Crystal	Symmetry	Functional	Result
Ag4Te3Se2	C2/m, No. 12	r²SCAN+rVV10	mean Bader effective charge QB of Ag 0.24 e; mean Bader effective charge QB of Te -0.02 e; mean Bader effective charge QB of Se -0.44 e
Co3Be2Ge	P-3m1, No. 164	r2SCAN	mean Bader effective charge QB of Co -1.03 e; mean Bader effective charge QB of Be 1.55 e; mean Bader effective charge QB of Ge -0.02 e
Ta6Nb	R-3, No. 148	r2SCAN	mean Bader effective charge QB of Ta -0.02 e; mean Bader effective charge QB of Nb 0.14 e
Ti4BBi2	I4/m, No. 87	r2SCAN	mean Bader effective charge QB of Ti 1.04 e; mean Bader effective charge QB of B -1.79 e; mean Bader effective charge QB of Bi -1.19 e
Ca5Ge2N6	C2/c, No. 15	r2SCAN	mean Bader effective charge QB of Ca 1.48 e; mean Bader effective charge QB of Ge 1.83 e; mean Bader effective charge QB of N -1.84 e
rock-salt GdSb	-	r²SCAN+rVV10	mean Bader effective charge QB of Gd 1.61 e; mean Bader effective charge QB of Sb -1.61 e
La2NiO4	I4/mmm, No. 139	r²SCAN+U	mean Bader effective charge QB of La 2.10 e; mean Bader effective charge QB of Ni 1.26 e; mean Bader effective charge QB of O -1.37 e
Hf2CN	P4/mmm, No. 123	r2SCAN	mean Bader effective charge QB of Hf 2.07 e; mean Bader effective charge QB of C -2.19 e; mean Bader effective charge QB of N -1.96 e